DFT results

Task: estimate the hybrid DFT (HSE06) result for a defect pair of a F substitutional on O and a Ge-site vacancy in rutile germania (space group P4₂/mnm, #136) (remark: F_O–v_Ge can rearrange into a lower defect; v_Ge(-4) may not be converged; v_Ge can rearrange into a lower defect).
Answer: pair binding energy (F_O• + V_Ge′′′′ ⇌ (F_O-V_Ge)′′′, positive means attraction) 2.70 eV

Q: What does DFT (r2SCAN) give for Nb3V2Ge3 (space group P63/mcm)?
A: The saturation magnetization is 0.038 T and the DOS spin polarization at E_F is -17 %.

Q: What does r²SCAN+SOC give for HfVFe (space group Imma, #74)?
A: The magnetocrystalline anisotropy constant is 3.32 MJ/m³, the magnetocrystalline anisotropy energy is 0.47 meV per magnetic atom and the spin magnetization is 0.13 T.

Q: What does r²SCAN+rVV10 with HSE06 band edges give for Ag₂GeS₃(100) [Cmc2₁] with a Bi₂Se₃(0001) [R3̄m] overlayer?
A: The valence-band edge of the film above that of the substrate is 0.19 eV.

Task: estimate the r²SCAN+rVV10 result for amorphous N49Si46B5 at 2.811 g/cm³ (remark: a learned potential made the glass; this method failed its lab check; its conductivities tend to be low).
Answer: AF thermal conductivity at 600 K 1.45 W/m·K

Task: estimate the r²SCAN+rVV10 with HSE06 band edges result for a Ni substitutional on Sc in ScInSe₂ (space group R3m, #160) (remark: further charges may be stable).
Answer: (-3/-1) thermodynamic transition level above the valence band edge 0.29 eV and (-3/-1) thermodynamic transition level below the conduction band edge 0.11 eV

Task: estimate the r²SCAN+rVV10 result for mercury(II) bromide iodide (HgIBr) (space group Cmc2₁, #36).
Answer: electron effective mass along the c axis 0.32 m_0, conduction-band effective mass along b 0.39 m_0 and effective electron mass in the a direction 0.63 m_0

Q: What does DFT (r2SCAN) give for TiFeCoGe (space group F-43m)?
A: The bulk modulus B is 183 GPa.

Q: What does DFT (r2SCAN) give for Ca2CoZnC (space group P4/mmm)?
A: The Bader partial charge averaged over Ca sites is 1.36 e, the Bader partial charge averaged over Co sites is -0.23 e, the Bader partial charge averaged over Zn sites is -0.96 e and the Bader partial charge averaged over C sites is -1.52 e.

Q: What does hybrid DFT (HSE06) give for InIrO₄ (space group I4₁md, #109)?
A: The calculated E_g^dir is 1.19 eV.

Task: estimate the r²SCAN+U result for SrMgFe₂Ti₂(PO₄)₆ (space group R3, #146).
Answer: modulus of elasticity in shear 56 GPa and modulus of elasticity 144 GPa

Q: What does DFT (r2SCAN) give for Y₃Pt₂Sn₄ (space group C2/m, #12)?
A: The ratio of absorption cross-section to particle volume for a small sphere suspended in water at wavelengths of 400 to 700 nm is 16 μm²/μm³ and the ratio of absorption cross-section to particle volume for a small sphere suspended in water at wavelengths of 700 to 1350 nm is 7.1 μm²/μm³.